Calculations on Ge2O3F2 in P-1 with r2SCAN yield a hole mass (at 18° from the normal to the ab plane) of 2.4 m_e, a hole mass (at 9° from a) of 11 m_e and a hole mass (at 3° from the normal to the ac plane) of 48 m_e.
Calculations on Ga6Se5S in P3m1 (at 1.5 GPa) with HSE06+D3(BJ) yield a volume of 22.3 Å³/atom.
With PBEsol, we obtain for tetragonal KRbNaHoF6 in No. 131 a volume of 17.2 Å³/atom.
With r²SCAN+U+rVV10, we obtain for triclinic NaCu2HfCl8 in No. 2 a field gradient Vzz (Na) of -0.35 ×10²¹ V/m², a field gradient's asymmetry (Na) of 0.07, a quadrupole coupling size (Na) of 0.880 MHz, a highest NQR line (Na) of 0.440 MHz, a field gradient Vzz (Cu) of -6.01 ×10²¹ V/m² and a field gradient's asymmetry (Cu) of 0.05.
With OFR2, we obtain for tetragonal AuMgCu2 in No. 123 a formation energy of -0.20 eV/atom.
Calculations on tetragonal KNa2CuO2 in No. 107 with r2SCAN (remark: without LO-TO splitting) yield a highest zone-center phonon of 627 cm-1.
Calculations on Y12Co6Ag in Im-3 with r2SCAN yield a field gradient Vzz (Ag) of 0.00 ×10²¹ V/m².
Calculations on hexagonal CaMg7 in No. 187 with HSE06 yield a density of states within about 0.4 eV of the Fermi level of 0.401 states/eV per atom.
With r²SCAN+U, we obtain for orthorhombic CsNpBr4 in No. 63 an energy above hull of 52 meV/atom and a density of 4.32 g/cm³.
With BLYP, we obtain for AgZnVO4 in I-4 (remark: doubtful: it includes the strain energy of another functional's geometry) a formation energy of -1.79 eV/atom.
With r²SCAN+rVV10, we obtain for hexagonal AlTi4N3 in No. 194 a ratio of the second-greatest to the greatest of the three principal plasma energies of 0.96, a share of sunlight that a flat surface absorbs of 39 %, a transmittance of daylight through a film 10 nm thick of 22 %, a plasmonic quality −ε1/ε2 at 633 nm of 0.33, a reflectance at 633 nm of 66 % and a contrast of the reflectance between polarisations at 633 nm of 10 points.
Calculations on triclinic ZnInGaTe2S2 in No. 1 with r²SCAN+rVV10 yield an electron effective mass of 0.20 m_e.